| Compound | Symmetry | Functional | Unit cell volume [Å³] | Number of formula units Z | Volume per atom [Å³] |
|---|---|---|---|---|---|
| TiGeSi | Fdd2 | DFT (r2SCAN) | 357.1 | 8 | 14.88 |